Computed values

Compound  Space group  Theory  Result
W2CoNi  No. 47  DFT (PBEsol)  volume of the conventional unit cell (Z = 1) 51.42 Å³; volume per atom 12.85 Å³
Bi3SbGa2Te9  No. 8  rVV10  volume of the conventional unit cell 1036 Å³; number of formula units Z 2
Fe3O2F5  No. 65  r2SCAN+U  volume of the conventional unit cell (20 atoms) 264.4 Å³
CaFe4O7  No. 147  r2SCAN+U  volume of the conventional unit cell (72 atoms) 826.6 Å³
PbTiO4  No. 65  SCAN  volume of the conventional unit cell (12 atoms) 145.8 Å³; volume per atom 12.15 Å³
Mo2Cr2CN3  P3m1  DFT (PBEsol)  volume of the conventional unit cell (Z = 1) 72.04 Å³; volume per atom 9.005 Å³
ScTiIrGa  No. 99  HSE12  volume of the conventional unit cell (4 atoms) 65.84 Å³
CoZn  Pm-3m  AM05  volume of the conventional unit cell 22.55 Å³; number of formula units Z 1; volume per atom 11.28 Å³
Cs2GeTe3  No. 12  r2SCAN+rVV10  volume of the conventional unit cell 1056 Å³; number of atoms in the cell 24
RuO2  P42/mnm  BEEF-vdW  volume of the conventional unit cell 64.86 Å³; number of formula units Z 2
TiV2Cu  No. 129  r2SCAN meta-GGA  volume of the conventional unit cell 111.5 Å³; number of atoms in the cell 8; volume per atom 13.94 Å³
CsTlO  No. 12  r2SCAN+rVV10  volume of the conventional unit cell 329.2 Å³; number of formula units Z 4
CuCoInO4  No. 91  r2SCAN+U  volume of the conventional unit cell 302.1 Å³; number of formula units Z 4; volume per atom 10.79 Å³
HfZr3Nb2N6  P3m1  MACE-MPA-0 (machine-learned potential)  volume of the conventional unit cell 140.5 Å³; number of formula units Z 1
Sr2N2S  No. 15  r2SCAN meta-GGA  volume of the conventional unit cell 412.2 Å³; number of atoms in the cell 20
BaCo2O3  No. 44  r2SCAN+U  volume of the conventional unit cell (Z = 2) 159.8 Å³
Rh2Pd3Pt3  No. 71  r2SCAN meta-GGA  volume of the conventional unit cell 237.6 Å³; number of formula units Z 2
Rb2PbSnCl6  No. 83  PET-OMat-S (machine-learned potential)  volume of the conventional unit cell (10 atoms) 345.6 Å³
Nb2Fe3Al  P63/mmc  r2SCAN meta-GGA  volume of the conventional unit cell 166.7 Å³; number of atoms in the cell 12; volume per atom 13.89 Å³
AuCu5Cl6  P3m1  SevenNet-0 (machine-learned potential)  volume of the conventional unit cell 248.6 Å³; number of formula units Z 1; volume per atom 20.72 Å³
Li2CdSnSe2Te2  No. 5  DFT (PBEsol)  volume of the conventional unit cell 455.7 Å³; number of formula units Z 2
YScZn2Ga2  No. 164  DFT (PBEsol)  volume of the conventional unit cell 109.0 Å³; number of atoms in the cell 6
W3MoS2Se6  No. 6  PET-MAD-S 1.6+D3(BJ) (machine-learned potential)  volume of the conventional unit cell 240.6 Å³; number of atoms in the cell 12
Ti6Ga2C  P-62m  r2SCAN+SOC  volume of the conventional unit cell (Z = 1) 132.6 Å³